Computed values

Calculations on Pu(OH)2Br (P21/m) with r²SCAN shifted to the HSE06 gap yield an absorption threshold for vertical transitions at α = 1 μm⁻¹ of 3.43 eV, a theoretical offset of the absorption onset above the band gap of 0.15 eV, an absorption threshold for vertical transitions at α = 10 μm⁻¹ of 5.93 eV, an optical absorption coefficient for vertical transitions at a wavelength of 589 nm of 0.00 per μm and a η_max of an ideal 0.5 μm thick solar cell (direct transitions only) of 1.6 %.